First-principles data

potassium cobalt oxide K2CoO2 (P21/c, #14) by r²SCAN+U → cell volume (20 atoms) 381.0 Å³
barium magnesium molybdenum oxide BaMgMo3O8 (P63mc, #186) by r²SCAN+U → cell volume 387.4 Å³, number of atoms in the cell 26
zinc silicide Zn4Si (P-3m1, #164) by r2SCAN → unit cell volume (15 atoms) 218.4 Å³
cubic barium difluoride (Fm-3m, #225) by r2SCAN → cell volume V (12 atoms) 237.6 Å³, volume per atom 19.80 Å³
H2 Mg1 O4 Si1 (Pm, #6) by r²SCAN+D3 → unit cell volume (Z = 1) 57.04 Å³
Ta4Ir5Sb5 (I-4) by HSE06 → cell volume V 581.6 Å³, number of formula units Z 2, volume per atom 20.77 Å³
Sc3AsS2 (P-3m1) by PET-MAD-S 1.6 (machine-learned potential) → unit cell volume 111.7 Å³, number of atoms in the cell 6
sodium tantalum niobium oxide Na2TaNbO6 (Fm-3m, #225) by SevenNet-l3i5+D3(BJ) (machine-learned potential) → volume of the unit cell 503.2 Å³, number of atoms in the cell 40
B2 YAu by PBE → unit cell volume (Z = 1) 46.84 Å³
rubidium germanium tribromide (RbGeBr3) (R3m, #160) by r²SCAN+rVV10 → conventional cell volume (hexagonal axes, 15 atoms) 504.8 Å³, volume per atom 33.65 Å³
La-Y-Mg compound LaYMg6 (R-3m, #166) by r2SCAN → cell volume V (hexagonal axes, 24 atoms) 605.0 Å³
La3AsO6 (R-3) by r²SCAN+D3(BJ)-ATM → conventional cell volume (hexagonal axes) 998.0 Å³, number of atoms in the cell 60, volume per atom 16.63 Å³
Sn5MgO6 (P4mm) by PBE+D3(BJ) → volume of the conventional unit cell 208.0 Å³, number of formula units Z 1
calcium vanadium oxide CaVO2 (I41/amd, #141) by r²SCAN+U → conventional cell volume (Z = 4) 188.5 Å³, volume per atom 11.78 Å³
C1 Si7 (Cm, #8) by Tersoff (force field) → volume of the conventional unit cell (16 atoms) 280.7 Å³
Cd2 Hg1 Mg1 S1 Se3 (Pm, #6) by PBEsol → volume of the conventional unit cell (8 atoms) 215.0 Å³
Ge1 S2 Sn1 (R-3m, #166) by SevenNet-l3i5 (machine-learned potential) → cell volume V (hexagonal axes) 271.9 Å³, number of formula units Z 3, volume per atom 22.66 Å³
oxygen (O) (P42/mnm, #136) by LDA → volume of the unit cell (4 atoms) 58.17 Å³
C1 Si7 Ta8 (Fm-3m, #225) by PET-OMat-S (machine-learned potential) → unit cell volume (Z = 4) 1056 Å³, volume per atom 16.50 Å³
As2 Au1 P1 Si2 (Cmc21, #36) by HSEsol → unit cell volume (Z = 4) 490.6 Å³
indium gallium aluminum arsenide InGa2Al3As6 (Pm, #6) by PET-OMat-S+D3(BJ) (machine-learned potential) → cell volume V 284.2 Å³, number of atoms in the cell 12
Fe2 O8 Sb2 Sr1 (P21/c, #14) by r²SCAN+U → cell volume V (Z = 4) 770.1 Å³
cesium dysprosium cadmium selenide CsDyCdSe3 (Cmcm, #63) by LDA → cell volume V 694.6 Å³, number of atoms in the cell 24
cerium iron silicide CeFeSi3 (I4mm, #107) by r2SCAN → unit cell volume (10 atoms) 160.9 Å³
dysprosium iridium antimonide Dy4Ir7Sb6 (Im-3m, #229) by PBE → volume of the unit cell (Z = 2) 679.7 Å³
molybdenum (Mo) by OFR2 → unit cell volume 30.91 Å³, number of atoms in the cell 2
Mg-Sc-Pd compound Mg2ScPd (F-43m, #216) by HSE06 → volume of the unit cell 303.0 Å³, number of formula units Z 4
Fe-Pt-Ag compound FePt2Ag (P4/mmm, #123) by r²SCAN+rVV10 → volume of the unit cell 60.05 Å³, number of formula units Z 1
Dy2 O11 Te4 (C2/c, #15) by r2SCAN → volume of the unit cell 985.3 Å³, number of atoms in the cell 68, volume per atom 14.49 Å³
magnesium copper oxide MgCu2O4 (Fd-3m, #227) by LDA (remark: doubtful) → cell volume 568.8 Å³, number of formula units Z 8, volume per atom 10.16 Å³
Ti-Ta-Rh compound Ti2TaRh3 (P4/mmm, #123) by r2SCAN → cell volume V 89.97 Å³, number of formula units Z 1
As2 In5 P3 (R3m, #160) by PBEsol → cell volume (hexagonal axes) 793.4 Å³, number of atoms in the cell 30